Computed values

1. rhenium titanium selenide (ReTiSe₄) in Cmmm: rMS-RPBEl unit cell volume 260.2 Å³, number of formula units Z 2
2. FeNi₂Cu intermetallic in R3m: EAM (force field) unit cell volume (hexagonal axes, 12 atoms) 136.0 Å³, volume per atom 11.34 Å³
3. BeTl₂GeTe₄ in I-42m: DFT-PBEsol unit cell volume 453.7 Å³, number of formula units Z 2
4. AuMg₃ intermetallic in P-6m2: MACE-MPA-0 (machine-learned potential) unit cell volume 85.06 Å³, number of atoms in the cell 4
5. monoclinic ScOF in P21/c: r2SCAN+rVV10 unit cell volume 136.1 Å³, number of formula units Z 4
6. ordered PbSe₀.₇₅Te₀.₂₅ in Pmmm: MACE-MPA-0 (machine-learned potential) unit cell volume 252.8 Å³, number of atoms in the cell 8, volume per atom 31.60 Å³
7. La2MgCo2 in Cmmm: DFT (r2SCAN) unit cell volume 247.0 Å³, number of formula units Z 2, volume per atom 24.70 Å³
8. TaTiN2 in P-6: DFT-PBE unit cell volume (12 atoms) 131.7 Å³
9. barium iridium oxide (Ba₂IrO₃) in Immm: r2SCAN+D3(BJ) unit cell volume (12 atoms) 207.1 Å³
10. magnesium zinc selenide (Mg₂Zn₃Se₅) in I-4m2: DFT (r2SCAN) unit cell volume 482.4 Å³, number of formula units Z 2
11. alpha-ThSi2-type LaSi₂: DFT-PBEsol unit cell volume 252.3 Å³, number of formula units Z 4
12. rock-salt HfC: PET-OMAD-S (machine-learned potential) unit cell volume (Z = 4) 97.99 Å³, volume per atom 12.25 Å³
13. NbVW in Imma: DFT (r2SCAN) unit cell volume 195.0 Å³, number of formula units Z 4
14. LaPtNiSn intermetallic in R3m: DFT (r2SCAN) unit cell volume (hexagonal axes) 258.6 Å³, number of formula units Z 3, volume per atom 21.55 Å³
15. bismuth magnesium vanadium oxide (BiMgVO₅) in P2₁/c: DFT (r2SCAN) unit cell volume (Z = 4) 445.1 Å³
16. strontium tin nitride (SrSnN₂) in R-3m: r2SCAN+rVV10 unit cell volume (hexagonal axes) 171.7 Å³, number of atoms in the cell 12
17. SnGe2Si5 in P3m1: PET-OMat-S (machine-learned potential) unit cell volume 182.9 Å³, number of formula units Z 1
18. cadmium mercury zinc telluride (CdHg₂ZnTe₄) in P3m1: DFT-PBEsol unit cell volume 262.1 Å³, number of formula units Z 1
19. LaYCoIn intermetallic in Cmc2₁: PET-OMat-S (machine-learned potential) unit cell volume 410.5 Å³, number of atoms in the cell 16
20. Ag₂CuAl intermetallic in P4mm: DFT (LDA) unit cell volume (4 atoms) 57.41 Å³
21. silver bismuth sulfide (AgBiS₂) in R-3m: hybrid DFT (HSE06) unit cell volume (hexagonal axes, Z = 3) 268.4 Å³
22. barium lanthanum selenide (BaLa₅Se₆) in C2/m: r2SCAN+rVV10 unit cell volume (Z = 2) 698.4 Å³, volume per atom 29.10 Å³
23. zirconium chromium tungsten nitride (Zr₂CrWN₄) in C2/m: DFT-PBEsol unit cell volume (16 atoms) 166.7 Å³
24. silver platinum oxide (AgPtO₂) in P2/m: hybrid DFT (HSE06) unit cell volume (Z = 2) 108.7 Å³
25. IrRhSn in Pnma: hybrid DFT (HSE06) unit cell volume (Z = 4) 188.1 Å³
26. SrLa₂Au intermetallic in P4mm: DFT-PBEsol unit cell volume 129.0 Å³, number of formula units Z 1
27. TiPtS₃O in Cm: DFT-PBEsol unit cell volume (24 atoms) 428.9 Å³, volume per atom 17.87 Å³
28. NbCrPt₆ intermetallic in P-6m2: DFT-PBEsol unit cell volume (Z = 1) 119.7 Å³
29. OsPt4 in R-3m: DFT (r2SCAN) unit cell volume (hexagonal axes, 15 atoms) 225.2 Å³
30. stannite Cu₂CdGeS₄: DFT-PBE unit cell volume (Z = 2) 325.9 Å³
31. TiVC in P4/nmm: MACE-MPA-0 (machine-learned potential) unit cell volume (Z = 2) 69.27 Å³
32. Sr₄AsBiO in I4mm: PET-MAD-S 1.6 (machine-learned potential) unit cell volume 418.4 Å³, number of atoms in the cell 14